When Ba2GaSbS5 (space group #62) is calculated with DD-r2SCANH with spin-orbit coupling, the Eg^dir − Eg (DD-r2SCANH) is 0.01 eV.

When Ge (space group #139) is calculated with PBEsol, the density of states within about 0.2 eV of the Fermi energy is 0.461 states/eV per atom and the mean carrier speed at the Fermi energy is 15.93 10⁵ m/s.

We ran r²SCAN on Ga4AsP3 (space group P-43m) and found that its bulk/shear modulus ratio is 1.51, its longitudinal speed of sound is 5.94 km/s, its shear sound velocity is 3.52 km/s, its Debye velocity is 3.90 km/s, its characteristic Debye temperature Θ is 422 K and its κL,min is 0.95 W/(m·K).

We ran r2SCAN + spin-orbit coupling on FeSi4P4 (space group #1) (remark: The undoped crystal's own electrons and holes change the coefficient by 10 μV/K or more up to 10¹⁸ per cm³ at 900 K, and the second set's often at heavier doping and lower temperature too. Those values hang on the gap, and on giving electrons and holes the same relaxation time. r2SCAN usually makes a gap too narrow. HSE06 gives these bands a gap of 1.76 eV) and found that its ratio of electrical conductivity to relaxation time at 600 K without doping is 6.9e-05 ×10¹⁸ per Ω m s and its ratio of electrical conductivity to relaxation time at 900 K without doping is 0.0082 ×10¹⁸ per Ω m s.

We ran r²SCAN on gadolinium gold oxide (GdAu2O4) (space group #15) and found that its energy separation to the next valence band of the same spin is 0.00 eV.

We ran r2SCAN+rVV10 on orthorhombic CoB (210) grown on orthorhombic SrSnO3 (101) and found that its shortest distance across the interface is 1.39 Å and its interface dipole potential is 0.460 eV.

We ran r2SCAN+rVV10 on BaSrNI (space group #166) (calculated at 300 K) and found that its force from third-order IFCs as % of that from second-order IFCs at classical thermal displacements is 18, its percentage contribution of four-phonon processes to the scattering of heat-carrying phonons is 10 and its percentage of lattice thermal conductivity from wave-like tunnelling is 9.

We ran PET-MAD-S 1.6 (machine-learned potential) on Be8HfSc3 intermetallic (space group #69) and found that its cell volume per atom is 13.9 Å³/atom.